Simulation summary

1. BPt4Y (P6/mmm): DFT-r2SCAN bulk modulus 203 GPa